Simulation summary

| formula | symmetry | system | functional | mean of the two principal surface stresses (tension positive) [N/m] |
|---|---|---|---|---|
| (100)-oriented fcc La surface | Fm-3m | La-terminated, with La beneath | r2SCAN meta-GGA | 0.5 |